Simulation summary

According to DFT-HSE06, the vacancy-H pair (V_Si–H_i) in hafnium orthosilicate (I4_1/amd, #141) (remark: the host may rearrange around v_Si–H_i(+1); the host may rearrange around v_Si–H_i(0)) has a transition level ε(+/0) measured from the VBM of 2.13 eV and a transition level ε(+/0) measured down from the CBM of 5.11 eV. According to DFT-HSE06, a F monovacancy (V_F) in 6H-rubidium magnesium fluoride (6h position, fractional coordinates 0.52, 0.04, 0.25) (remark: further charges may be stable) has a transition level ε(+/0) measured from the VBM of 7.27 eV, a transition level ε(+/0) measured down from the CBM of 2.03 eV, a transition level ε(0/-) measured from the VBM of 8.70 eV and a transition level ε(0/-) measured down from the CBM of 0.60 eV. According to DFT-HSE06, H in an interstitial position (H_i) in magnesium pyrosulfate (P-1, #2) has a transition level ε(+/-) measured from the VBM of 3.40 eV and a transition level ε(+/-) measured down from the CBM of 4.47 eV. At the DFT-HSE06 level, a substitutional S impurity at the F site (S_F) in K5Y2Si4O13F (P2_1/m, #11) shows a transition level ε(+/0) measured from the VBM of 0.45 eV, a transition level ε(+/0) measured down from the CBM of 5.72 eV, a transition level ε(0/-) measured from the VBM of 2.03 eV and a transition level ε(0/-) measured down from the CBM of 4.15 eV. At the DD-RSH-CAM level, a substitutional Mg impurity at the Bi site (Mg_Bi) in Bi(HSeO3)(SeO3) (Cc, #9) (remark: further charges may be stable) shows a transition level ε(0/-) measured from the VBM of 1.39 eV and a transition level ε(0/-) measured down from the CBM of 4.79 eV. At the r2SCAN with HSE06 band edges level, F on S's site in AgGaSiS4 (I-4) shows a transition level ε(+/0) measured from the VBM of 2.10 eV, a transition level ε(+/0) measured down from the CBM of 1.46 eV, a transition level ε(0/-) measured from the VBM of 2.32 eV and a transition level ε(0/-) measured down from the CBM of 1.24 eV. At the DFT-HSE06 level, a substitutional Si impurity at the Sb site (Si_Sb) in Ba4Sb6O19 (I23, #197) (remark: further charges may be stable) shows a transition level ε(0/-) measured from the VBM of 1.00 eV and a transition level ε(0/-) measured down from the CBM of 1.78 eV. At the DFT-HSE06 level, a substitutional Cl impurity at the S site (Cl_S) in Zn4(P2S6)3 (C2/m, #12) (crystallographic position 8j, x/a = 0.08, y/b = 0.35, z/c = 0.34) (remark: further charges may be stable) shows a transition level ε(+/-) measured from the VBM of 1.61 eV and a transition level ε(+/-) measured down from the CBM of 1.16 eV. According to r2SCAN with HSE06 band edges, a S monovacancy (V_S) in In2GeS4 (Pnma, #62) (Wyck. 4c, x/a = 0.38, y/b = 0.25, z/c = 0.47) (remark: further charges may be stable) has a transition level ε(2+/0) measured from the VBM of 0.84 eV and a transition level ε(2+/0) measured down from the CBM of 0.46 eV. At the DD-RSH-CAM level, a substitutional N impurity at the O site (N_O) in SrSnV2O8 (C2/c, #15) (site (0.23, 0.23, 0.21), multiplicity 8, Wyckoff letter f) shows a transition level ε(3+/2+) measured from the VBM of 1.24 eV, a transition level ε(3+/2+) measured down from the CBM of 5.65 eV, a transition level ε(0/-) measured from the VBM of 3.77 eV and a transition level ε(0/-) measured down from the CBM of 3.11 eV. At the DFT-HSE06 level, Li on Sn's site in SnO (Pmn21) shows a transition level ε(+/-) measured from the VBM of 0.21 eV and a transition level ε(+/-) measured down from the CBM of 1.87 eV. According to r2SCAN with HSE06 band edges, S on the Zn site (S_Zn) in AgZnPS4 (Pna2_1, #33) has a transition level ε(2+/+) measured from the VBM of 0.07 eV, a transition level ε(2+/+) measured down from the CBM of 3.32 eV, a transition level ε(+/0) measured from the VBM of 0.37 eV, a transition level ε(+/0) measured down from the CBM of 3.02 eV, a transition level ε(-/2-) measured from the VBM of 2.10 eV and a transition level ε(-/2-) measured down from the CBM of 1.29 eV. At the r2SCAN with HSE06 band edges level, a substitutional Si impurity at the P site (Si_P) in hexagonal lithium phosphide shows a transition level ε(+/0) measured from the VBM of 0.25 eV, a transition level ε(+/0) measured down from the CBM of 1.05 eV, a transition level ε(0/-) measured from the VBM of 0.82 eV and a transition level ε(0/-) measured down from the CBM of 0.48 eV. According to r2SCAN with HSE06 band edges, the Y self-interstitial (Y_i) in KLYF (P2_1/c, #14) (remark: further charges may be stable) has a transition level ε(2+/+) measured from the VBM of 6.87 eV, a transition level ε(2+/+) measured down from the CBM of 2.69 eV, a transition level ε(+/0) measured from the VBM of 8.03 eV and a transition level ε(+/0) measured down from the CBM of 1.54 eV. At the DFT-HSE06 level, a substitutional Al impurity at the Mg site (Al_Mg) in BaMg5Bi4 (P-3m1, #164) (Wyckoff position 2d (1/3, 2/3, 0.2)) shows a transition level ε(+/0) measured from the VBM of 0.59 eV and a transition level ε(+/0) measured down from the CBM of 0.00 eV. According to PBE0, the B-P pair (B_Si–P_Si) in sinoite (disilicon dinitride oxide) has a transition level ε(+/0) measured from the VBM of 0.64 eV and a transition level ε(0/2-) measured from the VBM of 5.67 eV. According to DFT-HSE06, Ta on the Mg site (Ta_Mg) in magnesium tantalate (P4_2/mnm, #136) (remark: further charges may be stable) has a transition level ε(3+/2+) measured from the VBM of 3.84 eV, a transition level ε(3+/2+) measured down from the CBM of 0.56 eV, a transition level ε(2+/+) measured from the VBM of 4.01 eV and a transition level ε(2+/+) measured down from the CBM of 0.39 eV. According to DD-RSH-CAM, H in an interstitial position (H_i) in β-lutetium pyrosilicate has a transition level ε(+/-) measured from the VBM of 5.84 eV and a transition level ε(+/-) measured down from the CBM of 2.71 eV. According to r2SCAN with HSE06 band edges, a Sn monovacancy (V_Sn) in Ca2TiSnSi2O10 (P-1, #2) has a transition level ε(3-/4-) measured from the VBM of 2.59 eV and a transition level ε(3-/4-) measured down from the CBM of 2.46 eV. According to DFT-HSE06, F on O's site in Zn2SiO4 (I-42d) has a transition level ε(+/0) measured from the VBM of 4.67 eV and a transition level ε(+/0) measured down from the CBM of 0.06 eV. According to r2SCAN+rVV10 with HSE06 band edges, H in an interstitial position (H_i) in Mg4Te3S (Pmn2_1, #31) has a transition level ε(+/-) measured from the VBM of 1.43 eV and a transition level ε(+/-) measured down from the CBM of 1.91 eV. At the DD-RSH-CAM level, a substitutional F impurity at the O site (F_O) in RbZn2(BO3)Cl2 (R32, #155) shows a transition level ε(+/-) measured from the VBM of 6.52 eV and a transition level ε(+/-) measured down from the CBM of 2.20 eV. According to r2SCAN+rVV10 with HSE06 band edges, interstitial H in MgAl2S4 (R-3m) has a transition level ε(+/-) measured from the VBM of 1.40 eV and a transition level ε(+/-) measured down from the CBM of 1.58 eV. According to DFT-HSE06, Al vacancy in Al2Te5 (C2/m) has a transition level ε(2-/3-) measured from the VBM of 0.91 eV and a transition level ε(2-/3-) measured down from the CBM of 0.51 eV. At the r2SCAN with HSE06 band edges level, a substitutional N impurity at the O site (N_O) in Gd2S3-type yttrium(III) oxide (Wyck. 4c, x/a = 0.13, y/b = 0.25, z/c = 0.78) shows a transition level ε(0/-) measured from the VBM of 2.05 eV and a transition level ε(0/-) measured down from the CBM of 2.23 eV. According to DFT-HSE06, the O self-interstitial (O_i) in Ba8Al10O5(BO3)12 (P-1, #2) has a transition level ε(+/0) measured from the VBM of 0.98 eV, a transition level ε(+/0) measured down from the CBM of 5.27 eV, a transition level ε(0/-) measured from the VBM of 2.76 eV, a transition level ε(0/-) measured down from the CBM of 3.49 eV, a transition level ε(-/2-) measured from the VBM of 3.23 eV and a transition level ε(-/2-) measured down from the CBM of 3.02 eV. According to DFT-HSE06, Mo on As's site in Ba(AsF6)2 (P1) (site 1a at 0.49 0.54 0.26) has a transition level ε(+/0) measured from the VBM of 3.68 eV, a transition level ε(+/0) measured down from the CBM of 4.38 eV, a transition level ε(0/-) measured from the VBM of 6.26 eV and a transition level ε(0/-) measured down from the CBM of 1.80 eV. According to r2SCAN with HSE06 band edges, the Te self-interstitial (Te_i) in Bi2Te2O5(TeO3)2 (P2_1/c, #14) has a transition level ε(4+/2+) measured from the VBM of 2.06 eV, a transition level ε(4+/2+) measured down from the CBM of 2.00 eV, a transition level ε(2+/0) measured from the VBM of 2.08 eV, a transition level ε(2+/0) measured down from the CBM of 1.98 eV, a transition level ε(0/-) measured from the VBM of 2.39 eV and a transition level ε(0/-) measured down from the CBM of 1.67 eV. At the DFT-HSE06 level, Li in an interstitial position (Li_i) in glassy La2Si2O7 (site-averaged) (remark: this method failed its lab check; a learned potential made the glass; the carrier often lies away from the defect) shows a transition level ε(+/0) measured from the VBM of 5.00 eV and a transition level ε(+/0) measured down from the CBM of 0.84 eV. At the DFT-HSE06 level, N on O's site in Li2Pt(IO3)6 (P3) (site 3d at 0.53 0.39 0.32) (remark: further charges may be stable) shows a transition level ε(3+/2+) measured from the VBM of 1.01 eV, a transition level ε(3+/2+) measured down from the CBM of 2.53 eV, a transition level ε(2+/+) measured from the VBM of 1.19 eV, a transition level ε(2+/+) measured down from the CBM of 2.35 eV, a transition level ε(+/0) measured from the VBM of 1.68 eV and a transition level ε(+/0) measured down from the CBM of 1.85 eV. According to r2SCAN with HSE06 band edges, Al on Zn's site in Zn2SnO4 (Cmmm) (remark: further charges may be stable) has a transition level ε(+/0) measured from the VBM of 2.47 eV and a transition level ε(+/0) measured down from the CBM of 0.01 eV. According to DD-RSH-CAM, S on the B site (S_B) in CaB4S7 (Pmn2_1, #31) (4b site (0.12, 0.67, 0.37)) (remark: further charges may be stable) has a transition level ε(3+/+) measured from the VBM of 0.79 eV, a transition level ε(3+/+) measured down from the CBM of 3.39 eV, a transition level ε(+/0) measured from the VBM of 1.58 eV, a transition level ε(+/0) measured down from the CBM of 2.60 eV, a transition level ε(0/-) measured from the VBM of 1.79 eV and a transition level ε(0/-) measured down from the CBM of 2.40 eV.